Simulation summary

Task: estimate the r²SCAN+rVV10 result for strontium cyanamide (11-20) deposited on rhombohedral alumina (01-12).
Answer: separation work 1.10 J/m^2, closest atomic contact across the interface 2.03 Å and interfacial dipole energy -2.73 eV